DFT results

Formula & Symmetry & Case & Theory & Remark & Result \\
\hline
Fm-3m Au(111) on Imma MgB7(011), fit 3 & - & - & r²SCAN+rVV10 & - & shortest distance across 2.17 Å; interface dipole 0.0150 eV \\
PtRhRu2 & P2/m, #10 & - & DFT-PBEsol & - & longitudinal speed of sound in a polycrystal 6.138 km/s; transverse speed of sound in a polycrystal 3.508 km/s; elastic Debye temperature 484.2 K \\
Ba2InIrO6 & C2/m, #12 & - & DFT-r2SCAN & - & net moment 0.20 μB/atom \\
Pb2S3Sn & Immm, #71 & (100) surface, 8.3 Å slab & TPSS & - & surface electron affinity 3.20 eV \\
Ca2CdO3 & I4/mmm, #139 & - & an optimally tuned hybrid (PBE-based, with a spin-orbit correction) & - & calculated excess of the least direct gap over the band gap, by the optimally tuned hybrid 0.59 eV \\
glassy 60.1TiO2-25.2Nb2O5-14.7Ta2O5 (mol%) & - & - & r²SCAN+rVV10 & a learned potential made the glass & electronic dielectric constant 4.99; static dielectric constant 28.4 \\
Ge2MnSe4 & R-3m, #166 & 600 K & r²SCAN+rVV10 & metallic, and in good metals electrons carry most of the heat; the lattice part leaves out scattering by electrons, so may be too high & lattice thermal conductivity (a) 2.6 W/(m K); lattice thermal conductivity (b) 2.6 W/(m K) \\
ordered Ga0.25Al0.75N & Pm, #6 & Mg substitutional on Al, 1a site at x = 0.5, y = 0, z = 0.33, growth conditions giving the lowest defect formation energy & r²SCAN with HSE06 band edges & further charges may be stable & formation energy with Fermi level in mid gap 0.54 eV \\
AuCuF6 & C2, #5 & - & SevenNet-l3i5 (machine-learned potential) & - & volume 13.0 Å³/atom \\
CuGeHf & Pnma, #62 & - & DFT-r2SCAN & - & states at the Fermi level per eV per atom of its element (Hf 5d) 0.83; states at the Fermi level per eV per atom of its element (Cu 3d) 0.11; states at the Fermi level per eV per atom of its element (Ge 4s) 0.010; states at the Fermi level per eV per atom of its element (Ge 4p) 0.12 \\
MnPt9Ti2 & P4/mmm, #123 & - & DFT-r2SCAN & - & electrons per atom (filled shells, Ti 3d) 2.7; band centre from the Fermi level (filled shells, Ti 3d) -3.09 eV; electrons per atom (filled shells, Mn 3d) 5.4; band centre from the Fermi level (filled shells, Mn 3d) -2.86 eV; electrons per atom (filled shells, Pt 5d) 8.9; band centre from the Fermi level (filled shells, Pt 5d) -3.72 eV \\
Fe3NiN & Pm-3m & - & r²SCAN+DMFT at 600 K with a fixed double counting, paramagnetic & - & paramagnet's gap by DMFT 0.0 eV; largest instantaneous local moment along one axis by DMFT 2.21 μB \\